Computed values

| Compound | Symmetry | Functional | Result |
|---|---|---|---|
| La5CS4 | I4/m | r2SCAN | number of electrons in occupied 5d states per La atom 2.0; number of electrons in occupied 4f states per La atom 0.2; centroid of the occupied La 4f PDOS (EF = 0) -2.51 eV; number of electrons in occupied 2p states per C atom 3.2; centroid of the occupied C 2p PDOS (EF = 0) -1.62 eV; number of electrons in occupied 3p states per S atom 4.5 |
| Ba5PdSe4 | I4/mmm, #139 | r2SCAN+rVV10 | number of electrons in occupied 5p states per Ba atom 6.0; centroid of the occupied Ba 5p PDOS (E_VBM = 0) -13.13 eV; number of electrons in occupied 4d states per Pd atom 9.8; centroid of the occupied Pd 4d PDOS (E_VBM = 0) -1.68 eV; number of electrons in occupied 4p states per Se atom 5.5; centroid of the occupied Se 4p PDOS (E_VBM = 0) -2.07 eV |
| TiNbGe | P4/nmm | r2SCAN | number of electrons in occupied 4p states per Ge atom 3.0; centroid of the occupied Ge 4p PDOS (EF = 0) -3.47 eV |
| ZrVO4 | Cmmm, #65 | r2SCAN+U | number of electrons in occupied 4d states per Zr atom 1.7; centroid of the occupied Zr 4d PDOS (E_VBM = 0) -4.37 eV; number of electrons in occupied 3d states per V atom 2.9; centroid of the occupied V 3d PDOS (E_VBM = 0) -3.19 eV; number of electrons in occupied 2p states per O atom 4.9; centroid of the occupied O 2p PDOS (E_VBM = 0) -3.32 eV |